DFT results

formula & space group & system & method & remark & result \\
\hline
intermetallic SrAu$_2$ZnSn & I-4m2 & neutral zinc vacancy, 25 atoms per supercell & r²SCAN & - & density of states within about 0.4 eV of the Fermi energy 0.449 states/eV per atom \\
potassium sodium gallium telluride (KNa$_2$Ga$_3$Te$_6$) & C2/m & - & DFT-LDA & - & density of states within about 0.4 eV of the Fermi energy 0.403 states/eV per atom \\
kotulskite (palladium monotelluride) & P6$_3$/mmc & tin at the tellurium position, 1/16 substitution & HISS & - & density of states within about 0.4 eV of the Fermi energy 0.391 states/eV per atom \\
niobium tungsten chromium nitride (NbW$_4$CrN$_6$) & P-6m2 & - & OFR2 & not the ground state & density of states within about 0.4 eV of the Fermi energy 0.517 states/eV per atom; degree of spin polarisation around E$_F$ 27.74 %; largest local magnetic moment (spin contribution) 2.246 μB \\
hexagonal close-packed aluminum & - & substitutional niobium, 5.56% Nb doping & BEEF-vdW & doubtful: the k-mesh, or the interpolation on it, may be too coarse & density of states within about 0.4 eV of the Fermi energy 0.437 states/eV per atom \\
hafnium tungsten silicide (HfWSi) & Pnma & gold at the hafnium position, 1/8 substitution & GGA-PBEsol & - & density of states within about 0.4 eV of the Fermi energy 0.366 states/eV per atom \\
C11b Cr2Al & I4/mmm & Ir substituting for Al, 1 in 9 & HSE & - & density of states within about 0.4 eV of the Fermi energy 0.494 states/eV per atom \\
covellite copper(II) sulfide & P6$_3$/mmc & phosphorus at the sulfur position (4-fold site), 16.7% P doping & r2SCAN+D3(BJ) & - & density of states within about 0.4 eV of the Fermi energy 0.324 states/eV per atom \\
LaCo2GeN & Cmcm & - & DFT-LDA & - & density of states within about 0.4 eV of the Fermi energy 0.905 states/eV per atom; degree of spin polarisation around E$_F$ -1.06 %; largest local magnetic moment (spin contribution) 0.409 μB \\
copper gallium oxide (CuGa$_5$O$_8$) & F-43m & - & GGA-PBEsol & - & density of states within about 0.4 eV of the Fermi energy 0.448 states/eV per atom; degree of spin polarisation around E$_F$ -13.79 %; isotropic shear modulus μ (Hill approximation) 64.38 GPa; isotropic Young's modulus in the Voigt–Reuss–Hill (VRH) scheme 172.5 GPa; elastic constant C$_{11}$ 245.0 GPa; elastic constant C$_{12}$ 145.9 GPa \\
B1 Ge3 Ta5 & P6$_3$/mcm & - & HSE & - & density of states within about 0.4 eV of the Fermi energy 0.347 states/eV per atom \\
As1 Sb1 U1 & P4/nmm & - & r2SCAN-L & - & density of states within about 0.4 eV of the Fermi energy 1.114 states/eV per atom; largest local magnetic moment (spin contribution) 2.002 μB \\
ordered W$_{0.5}$Mo$_{0.5}$VSe$_4$ & Cm & -1.6% (100) biaxial strain & r2SCAN-L & - & density of states within about 0.4 eV of the Fermi energy 0.413 states/eV per atom \\
TaReSi & P31m & V substituting for Ta, 1 in 9 & optB86b-vdW & - & density of states within about 0.4 eV of the Fermi energy 0.607 states/eV per atom \\
hexagonal tantalum disilicide & - & - & HISS & - & density of states within about 0.4 eV of the Fermi energy 0.226 states/eV per atom \\
ordered Hf$_{0.5}$Zr$_{0.5}$TaSe$_4$ & - & neutral selenium vacancy (next to 1 Ta and 2 Zr) in a sheet, 36 atoms per supercell & HSE12s & - & density of states within about 0.4 eV of the Fermi energy 0.201 states/eV per atom \\